Calculated properties

r²SCAN predicts that an Ir atom occupying a Zn lattice site (Ir$_\text{Zn}$) (site 2 of 2) in α-trizinc divanadate (site fraction 1/6) has an a of 6.063 Å, a b of 11.54 Å, a lattice parameter c of 8.257 Å, an average distance from the impurity site to the 6 nearest atoms of 2.042 Å and a relative change in mean atomic volume of 0.335 %. r²SCAN gives CrScS$_3$ (R-3) (T = 600 K) a frequency at 50% cumulative lattice thermal conductivity of 74 cm⁻¹ and a frequency at 90% cumulative lattice thermal conductivity of 195 cm⁻¹. r²SCAN+U predicts that Mo$_3$HfPb$_4$O$_{15}$ (P2$_1$) has a net magnetic moment μ of 0.0 μB/atom. DD-PBE0 gives C$_4$H$_{10}$O (P1) (under 3 GPa pressure) a calculated minimum direct band gap of 10.11 eV. r²SCAN predicts that AlCo$_4$Si$_6$P (P-43m) has a density of 5.04 g/cm3, a decomposition energy (negative if stable) of 98 meV per atom, an energy of cohesion of 4.88 eV atom⁻¹ and an electronic DOS g(E$_F$) of 0.32 per eV per atom. r²SCAN, against HSE06's band edges predicts that Ti on Ga's site in GaAlSb2 (R3m) has a defect donor level below the conduction band edge of 0.70 eV, an acceptor level position above E$_v$ of 0.76 eV and a depth of the defect's deepest level from the nearer band edge of 0.29 eV. r²SCAN gives Rh3Ga4 (R-3m) a reflectivity (450 nm) of 43 %, a reflectivity (550 nm) of 56 %, a reflectivity (633 nm) of 58 % and a reflectivity (650 nm) of 58 %. r²SCAN+rVV10 gives lead monotelluride (PbTe) (P6$_3$/mmc) a n(Pb 6s) per atom summed over filled states of 1.9, a VBM-referenced center of mass of the occupied Pb 6s partial DOS of -7.77 eV, a n(Pb 6p) per atom summed over filled states of 1.8, a n(Te 5s) per atom summed over filled states of 1.8, a VBM-referenced center of mass of the occupied Te 5s partial DOS of -10.77 eV and a n(Te 5p) per atom summed over filled states of 4.4. GGA-PBEsol gives Ca3Ag2In (P4/mmm) an incompressibility of 41 GPa. r²SCAN-L predicts that ZrHfCN (Pmm2) has a mean density of states in a window of roughly ±0.2 eV centred on E$_F$ of 0.422 states/eV per atom. GGA-PBEsol predicts that Al4NAs3 (Amm2) (at 4 GPa) has a volume of 18 Å³/atom. PET-OMAD-S (machine-learned potential) gives ZnAg$_2$AsSeS$_3$ (Cc) a largest normal-mode wavenumber at the simulation cell's Brillouin-zone center of 343.0 cm⁻¹ and an energy relative to the P1 ordering of 1.230 meV per atom. r²SCAN predicts that AgNiO3 (R-3) has a maximum on-site magnetic moment of 0.32 Bohr magnetons, a J$_s$ of 0.22 T, an abs((N_↑ − N_↓)/(N_↑ + N_↓)) at E$_F$ of 89 % and a FM stabilisation energy against the most favourable competing order of 20 meV per magnetic atom. r²SCAN predicts that TaNaS$_6$ (Cc) has a ΔE$_f$ of -0.8 eV atom⁻¹. r²SCAN+rVV10 gives InZnBr$_3$ (P1) a mean Bader atomic volume of zinc of 13.3 Å3, a mean Bader atomic volume of indium of 33.5 Å3 and a mean Bader atomic volume of bromine of 35.8 Å3. r²SCAN gives Sc$_2$Mg$_2$Ba$_3$As$_2$O$_5$ (I4/mmm) a volume of 19 Å³/atom.